DFT results

hybrid DFT (HSE06) predicts that the Ru-Ni-Cu compound RuNi₂Cu in P6̄m2, hexagonal (+1% biaxial strain in the (11-20) plane) has a density of states within about 0.2 eV of the Fermi energy of 0.629 states/eV per atom, an average band velocity magnitude at EF of 5.254 10⁵ m/s, an elastic strain energy of 2.519 meV atom⁻¹ and a mean biaxial stress (tension positive) of 3.448 GPa. DFT (r2SCAN) predicts that Li₅SiP₃ in Cc, monoclinic has a hole eff. mass (b direction) of 0.95 m_e, an effective hole mass along a direction tilted 10° from the c axis of 2.0 m_e and a hole mass 10° off the bc-plane normal of 4.6 m_e. r²SCAN+rVV10 predicts that Ba₃Sb₂S₇ in C2/c, monoclinic (at 600 K) has a lattice thermal conductivity along the a axis within a single 100 nm grain of 0.54 W/(m·K), a phonon thermal conductivity in the b direction inside one 100 nm grain of 0.53 W/(m·K) and a single-grain lattice thermal conductivity κl (c axis, 100 nm grain) of 0.57 W/(m·K). DFT (r2SCAN) predicts that β-Hf (remark: elastically unstable) has an elastic modulus c11 of 66.1 GPa, an elastic modulus c12 of 120 GPa and an elastic modulus c44 of 56.5 GPa. TM gives La₂PSb in P4/mmm, tetragonal a V/N of 30.7 Å³ per atom. DFT (r2SCAN) gives lanthanum gold indium germanide (La₃AuIn₃Ge₂) in P6̄2m, hexagonal (remark: metallic, and in good metals electrons carry most of the heat) a B/G of 2.36, a vl of 3.65 km s⁻¹, a speed of sound (transverse waves) of 1.90 km s⁻¹, a mean acoustic wave velocity of 2.13 km s⁻¹, a characteristic Debye temperature Θ of 215 K and a κL,min of 0.48 W/(m·K). DFT (r2SCAN) predicts that quaternary Heusler VCoRuSi has a V/N of 12.2 Å³ per atom. DFT (r2SCAN) gives BaSr(SO₄)₂ in P3̄m1, trigonal a density of states effective mass for electrons of 0.69 m_e, an effective DOS Nc (T = 300 K) of 1.4e+19 cm⁻³, a CB1–CB2 separation of 1.30 eV, a valence-band hole effective mass of 3.2 m_e, a hole density-of-states effective mass of 5.6 m_e and an effective density of states in the valence band at 300 K of 3.3e+20 cm⁻³. DFT (r2SCAN) gives the Ti-Mn-Sn compound Ti₇Mn₈Sn₅ in I4/m, tetragonal a max. atomic moment of 3.54 μ_B, a volume magnetization μ0M of 0.59 T and a Fermi-level spin polarization magnitude of 42 %. r²SCAN+rVV10 gives RaMgBiH in P3m1 a dNN(Mg–H) of 1.89 angstrom, a dNN(Ra–H) of 2.85 angstrom and a dNN(Mg–Bi) of 2.87 angstrom. DFT (r2SCAN) predicts that the La-Pt-Ga compound La₂PtGa in P2₁/m, monoclinic has a modulus of elasticity in shear of 16.0 GPa, a Young's modulus of 44.3 GPa, a Poisson ratio of 0.39, a ρ of 8.40 g/cm^3, a bulk modulus B of 62.6 GPa and a universal anisotropy index (5G_V/GR + KV/KR − 6) of 1.2. DFT (r2SCAN) gives lithium silver gallium sulfide (LiAgGa₂S₄) in I4̄, tetragonal (remark: without LO-TO splitting) a maximum zone-center phonon frequency (no LO-TO splitting) of 362 cm⁻¹.